DFT results

At the r2SCAN meta-GGA level, Ni6Ag3Cd2In13 [P3m1] shows a ΔE vs. competing phases of 34 meV per atom and a DOS at the Fermi level of 0.32 per eV per atom. At the r2SCAN meta-GGA level, Zn2CaSi4As6 [P3, no. 143] shows a ΔE vs. competing phases of 274 meV per atom. According to r2SCAN+U, AlBe3CuO5 [P63mc, no. 186] has a ΔE vs. competing phases of 7 meV per atom. According to r2SCAN+rVV10, Ag2Ge2RuS5 [P1, no. 1] has a ΔE vs. competing phases of 81 meV per atom and a DOS at the Fermi level of 0.07 per eV per atom. At the r2SCAN meta-GGA level, W3TiLiSi8N16 [P63/mmc, no. 194] shows a ΔE vs. competing phases of 96 meV per atom and a cohesive energy Ec of 6.08 eV/atom. According to HSE06 hybrid DFT, V7TaLu3SiO24 [P1, no. 1] has a ΔE vs. competing phases of 101 meV per atom. According to r2SCAN meta-GGA, BaAlO4 [P1, no. 1] has a ΔE vs. competing phases of 40 meV per atom and a cohesive energy Ec of 5.26 eV/atom. At the r2SCAN meta-GGA level, Ru6ThY2 [C2/c, no. 15] shows a ΔE vs. competing phases of 24 meV per atom. At the r2SCAN+U level, Fe3NdBa2O9 [P-3c1, no. 165] shows a ΔE vs. competing phases of 35 meV per atom. At the r2SCAN meta-GGA level, ZrHf3N4 [P63/mmc, no. 194] (remark: with spin-orbit coupling) shows a ΔE vs. competing phases of 31 meV per atom. According to r2SCAN meta-GGA, Nd3AlO6 [Cmc21] has a ΔE vs. competing phases of 18 meV per atom. According to r2SCAN meta-GGA, TiMo2Mn2Ru4Zn2Sb [I4/mmm] has a ΔE vs. competing phases of 116 meV per atom and a DOS at the Fermi level of 0.49 per eV per atom. At the r2SCAN meta-GGA level, ScMgNi5 [R3m] shows a ΔE vs. competing phases of 11 meV per atom and a DOS at the Fermi level of 0.69 per eV per atom.